When rhombohedral Ti16Hf16C32F (R3m) (nonmagnetic calculation) is calculated with r2SCAN meta-GGA, the volume is 11.3 Å³/atom.

We ran r2SCAN+rVV10 on orthorhombic La-In-Bi compound La2InBi (Cmcm) and found that its nearest neighbours (In–In) is 3.01 Å and its nearest neighbours (La–Bi) is 3.23 Å.

We ran r2SCAN+rVV10 on Zr7O11N2 (P1) and found that its shear modulus is 97 GPa and its Young's modulus is 253 GPa.

We ran r2SCAN+U on Ruddlesden–Popper V2Sr3O7 (I4/mmm) (remark: the magnetic order is undecided) and found that its largest atomic moment is 0.75 μB and its magnetisation is 0.00 T.

When cubic Ca-La-Co-Ru compound Ca2La6CoRu (Fm-3m) is calculated with r2SCAN meta-GGA, the magnetisation is 0.013 T and the spin polarisation at Fermi level is 5 %.

We ran HSE06 hybrid DFT on tetragonal Ba2NF (I4_1/amd) and found that its calculated least direct gap is 1.21 eV and its calculated band gap with spin-orbit coupling is 1.15 eV.

We ran r2SCAN+U+rVV10 on Fe2RhBr8 (Cm) and found that its energy above hull is 98 meV/atom and its density is 4.46 g/cm³.

When amorphous C51Si40N9 at 2.881 g/cm³ is calculated with r2SCAN+rVV10 (remark: a learned potential made the glass; this method failed its lab check; its conductivities tend to be low), the Allen-Feldman thermal conductivity at 300 K is 1.36 W/(m K) and the thermal diffusivity at 300 K is 0.646 mm²/s.

When HfSnS4 (P-3m1) (2 + 2 superlattice) is calculated with r2SCAN+D3(BJ), the calculated band gap is 1.44 eV.

We ran r2SCAN meta-GGA on cubic Np-Al compound NpAl2(110) (Fd-3m) (terminated by a half layer of Al, with NpAl beneath) and found that its outer atoms move out from slab middle (Al) is -0.17 Å.

We ran DFT (PBEsol) on Al2InGa2As5 (Cm) (+2.4% biaxial strain in the (010) plane) and found that its energy relative to the unstrained cell is 11.68 meV/atom and its mean in-plane stress, positive in tension is 3.201 GPa.

When monoclinic PaK2I2Br4 (C2/m) is calculated with r2SCAN+rVV10, the energy above hull is 18 meV/atom, the cohesive energy is 3.66 eV/atom, the density is 4.27 g/cm³ and the formation energy with spin-orbit coupling is -1.701 eV/atom.